DFT results

Within r2SCAN+rVV10, amorphous SiC$_{1.381}$ (2.582 g/cc) (remark: a learned potential made the glass) is found to have a Young modulus of 246.423 GPa, an average bond length of 1.873 Å, an energy of formation from the elements of 0.366 eV/atom and a calculated pressure of -8.412 GPa.

amorphous silicon-oxygen-hydrogen (58 at.% Si, 5 at.% O and 37 at.% H, 1.886 g/cc) was studied in r2SCAN+rVV10 (remark: a learned potential made the glass), where its Young modulus equals 54.295 GPa, its average number of nearest neighbors per atom equals 3.828, its average bond length equals 2.276 Å, its energy of formation from the elements equals -0.049 eV/atom and its calculated pressure equals 1.275 GPa.

amorphous C:H (43 at.% H, 2.481 g/cc) was studied in r2SCAN+rVV10 (remark: a learned potential made the glass), where its Young modulus equals 411.093 GPa, its average number of nearest neighbors per atom equals 3.811, its average bond length equals 1.501 Å, its energy of formation from the elements equals 0.231 eV/atom and its calculated pressure equals 30.814 GPa.